DFT results

aluminum-hafnium-oxygen glass (25 at.% Al, 12.5 at.% Hf and 62.5 at.% O), titanium atom occupying an aluminum site (TiAl), averaged over sites by HSE (remark: this method missed its lab check; a learned potential made the glass; only 1 of 6 sites gave a value) -> vertical level above valence band (charge 0 to -1) 6.08 eV, vertical level below conduction band (charge 0 to -1) -0.19 eV
zirconium-oxygen glass (33.3 at.% Zr and 66.7 at.% O), europium atom occupying a zirconium site (EuZr), averaged over sites by HSE (remark: this method missed its lab check; a learned potential made the glass; only 1 of 6 sites gave a value) -> vertical level above valence band (charge -1 to 0) 0.01 eV, vertical level below conduction band (charge -1 to 0) 5.34 eV